First-principles data

Q: What does DFT-r2SCAN give for PdNi₇ in Fm3̄m, #225?
A: The d ln μ/d ln V of the magnetic moment μ is 0.55 and the B is 195 GPa.

Task: estimate the DFT-HSE06 result for ZnInI₃ in C2/m, #12.
Answer: photon energy at which the absorption coefficient reaches 10 μm⁻¹ 3.755 eV, power reflection coefficient at 589 nm 16.54 %, refractive index at a wavelength of 589 nm 2.371, extinction coefficient k at 589 nm 0.000, refractive index at a wavelength of 193 nm 1.567 and extinction coefficient k at 193 nm 1.574

Task: estimate the DFT-r2SCAN result for CuRh₅Fe₄ in P4/mmm, #123.
Answer: resistivity–mean free path product along the worst axis 24.7 ×10⁻¹⁶ Ω m² and current spin polarization 70 %

Q: What does r2SCAN+rVV10 give for C₈H₉BrF₃NO in P1, #1?
A: The 44 component of the elastic stiffness tensor in Voigt notation is 8.4 GPa, the 55 component of the elastic stiffness tensor in Voigt notation is 5.7 GPa, the 66 component of the elastic stiffness tensor in Voigt notation is 3.9 GPa, the 14 component of the elastic stiffness tensor in Voigt notation is -0.6 GPa, the 15 component of the elastic stiffness tensor in Voigt notation is -0.7 GPa and the 16 component of the elastic stiffness tensor in Voigt notation is 0.8 GPa.

Task: estimate the DFT-r2SCAN result for SnNi₂LaN in Cmcm, #63.
Answer: Im ε_inter at ħω = 3 eV 9.2 and Im ε_inter at ħω = 5 eV 7.1

Task: estimate the r2SCAN+rVV10 result for TiSi (001) (Pnma) grown on ScF₃ (110) (Pm3̄m) (remark: this method failed a lab check: work of separation).
Answer: interfacial work of separation 0.88 J m-2

Q: What does DFT-r2SCAN give for SnRh₅Zr₂ in Pbam, #55?
A: The ħω_p (intraband, unscreened) is 2.86 eV, the smallest eigenvalue of the unscreened plasma frequency tensor is 2.23 eV, the ħω of the lowest plasmon is 13.20 eV, the opaque-surface solar absorptance α_sol is 45 %, the luminous transmittance T_lum for a 10 nm thin film is 14 % and the energy width ΔE of the hyperbolic window is 0.00 eV.

Task: estimate the DFT-HSE06 result for Mg₂Cu₂Li₂PH₄Br₉ in P1, #1.
Answer: theoretical bandgap energy 3.6 eV

Q: What does DFT-r2SCAN give for TiNa₂OS₂ in P2₁/c, #14 (temp. 300 K)?
A: The wavenumber below which modes carry 50% of the heat in a polycrystal with 100 nm grains is 65 cm⁻¹ and the wavenumber below which modes carry 90% of the heat in a polycrystal with 100 nm grains is 549 cm⁻¹.

Q: What does DFT-r2SCAN give for SnAlPd₄ in Pnma, #62?
A: The number of 4d electrons per palladium atom in filled states is 9.4, the band center ε_4d − E_F of occupied Pd states is -3.02 eV, the number of 3p electrons per aluminum atom in filled states is 2.0, the band center ε_3p − E_F of occupied Al states is -3.72 eV, the number of 5s electrons per tin atom in filled states is 1.3 and the band center ε_5s − E_F of occupied Sn states is -8.01 eV.

Task: estimate the DFT-r2SCAN result for Ir₄NiMn₃ in Pmmm, #47.
Answer: μ_0M 0.40 T and spin polarization P at the Fermi energy 26 %

Task: estimate the DFT-r2SCAN result for GaY₂S in R3̄m, #166.
Answer: 11 component of the elastic stiffness tensor in Voigt notation 129 GPa, 12 component of the elastic stiffness tensor in Voigt notation 39.0 GPa, 13 component of the elastic stiffness tensor in Voigt notation 58.2 GPa, 33 component of the elastic stiffness tensor in Voigt notation 131 GPa, 44 component of the elastic stiffness tensor in Voigt notation 70.4 GPa and 14 component of the elastic stiffness tensor in Voigt notation 30.6 GPa

Q: What does DFT-r2SCAN give for Y2ScZr3N6 in C2/m?
A: The density of states at the Fermi level is 0.24 per eV per atom.

Task: estimate the DFT-r2SCAN result for ZnAu₂Sc₂ in P4/mbm, #127.
Answer: density of states at the Fermi level 0.80 per eV per atom

Q: What does DFT-r2SCAN give for Rh₂La₂O₇ in Fd3̄m, #227?
A: The number of 2p electrons per oxygen atom in filled states is 4.8 and the band center ε_2p − E_F of occupied O states is -3.42 eV.

Task: estimate the WC result for neutral interstitial rubidium in CuRb₄Si₂O₇ in P1̄, #2 (28-atom supercell).
Answer: net spin magnetic moment per cell 1 μB and largest on-site spin moment 0.491 μB

Task: estimate the r2SCAN+D3(BJ) result for a neutral cadmium antisite on the magnesium site in CdMgO₂ in Pmmn, #59 (32-atom supercell).
Answer: theoretical maximum gap around the Fermi energy 1.047 eV and theoretical ε(lowest unoccupied) − ε(highest occupied) 1.047 eV

Q: What does DFT-r2SCAN give for a neutral magnesium vacancy in magnesium metasilicate (MgSiO₃) in Pbca, #61 (8c site (0.14, 0.12, 0.51), under Mg-rich conditions)?
A: The E_f (unrelaxed) is 10.54 eV and the change in net magnetic moment is 2 μB.

Q: What does r2SCAN+rVV10 give for RuOF₂ in Immm, #71?
A: The net magnetization is 0.0 μB per atom.

Q: What does DFT-r2SCAN give for K6MgO4 in P63mc?
A: The largest ω_LO among the polar modes is 516 cm⁻¹.

Q: What does r2SCAN+rVV10 give for NbSeBr₃ in P2/c, #13?
A: The niobium electric field gradient (V_zz) is -12.7 ×10²¹ V/m², the asymmetry parameter η of the Nb EFG tensor is 0.19, the modulus of the niobium nuclear quadrupole coupling e²Qq/h is 98.5 MHz, the Nb NQR frequency ν_NQR (highest line) is 16.4 MHz, the selenium electric field gradient (V_zz) is 39.2 ×10²¹ V/m² and the asymmetry parameter η of the Se EFG tensor is 0.21.

Task: estimate the DFT-r2SCAN result for Na2Tl7 in P-31m.
Answer: ħω_p (intraband, unscreened) 5.01 eV, smallest eigenvalue of the unscreened plasma frequency tensor 4.34 eV, ħω of the lowest plasmon 9.98 eV, −ε′/ε″ (633 nm) 1.3, opaque-surface solar absorptance α_sol 21 % and luminous transmittance T_lum for a 10 nm thin film 25 %

Q: What does rVV10 give for a 2D form of In₄S₂Se₃Te in Pm, #6 (2L)?
A: The cleaving energy is 0.4 J m-2.

Task: estimate the DFT-r2SCAN result for Li4Sm3Ge4 in Immm.
Answer: Li RMS displacement per axis at 298 K 0.112 Å, Sm RMS displacement per axis at 298 K 0.082 Å and Ge RMS displacement per axis at 298 K 0.087 Å